Within r²SCAN+rVV10, Fd-3m La<sub>2</sub>Zr<sub>2</sub>O<sub>7</sub>(110) covered by P2<sub>1</sub>3 CoSi(110) (remark: this method failed a lab check: work of separation) is found to have a work of separation of 1.00 J/m².